DFT results

## Ho-Pd-Zn compound HoPdZn (P-62m, #189)
r²SCAN results
average QTAIM charge of Ho: 1.57 e
average QTAIM charge of Pd: -1.39 e
average QTAIM charge of Zn: -0.19 e

## vysotskite (palladium sulfide)
r²SCAN results
average QTAIM charge of Pd: 0.40 e
average QTAIM charge of S: -0.40 e

## Ti2MnCo3 (Cmmm)
r²SCAN results
average QTAIM charge of Ti: 1.34 e
average QTAIM charge of Mn: 0.37 e
average QTAIM charge of Co: -1.02 e

## C4H4BaO6 (P212121)
r²SCAN+rVV10 results
average QTAIM charge of Ba: 1.70 e
average QTAIM charge of H: 0.36 e
average QTAIM charge of C: 1.13 e
average QTAIM charge of O: -1.27 e